DFT results

## trigonal Cs<sub>3</sub>Sb<sub>2</sub>I<sub>6</sub>Cl<sub>3</sub> (space group No. 164)
r2SCAN+rVV10 results
theoretical band gap: 1.67 eV